First-principles data

| compound | space group | theory | result |
|---|---|---|---|
| RhCoNiAl3 | P3m1, trigonal | PET-OMat-S (machine-learned potential) | conventional cell volume (6 atoms) 75.03 Å³; volume per atom 12.50 Å³ |
| MgMo2O4 | Fd-3m, cubic | r2SCAN meta-GGA | unit-cell volume 650.2 Å³; number of atoms in the cell 56 |
| Hf4NbMoN6 | Amm2, orthorhombic | PET-MAD-S 1.6 (machine-learned potential) | volume of the conventional unit cell 265.0 Å³; number of atoms in the cell 24 |
| HfTi3Sn2 | P-6m2 | DFT (PBEsol) | unit cell volume (6 atoms) 111.9 Å³; volume per atom 18.65 Å³ |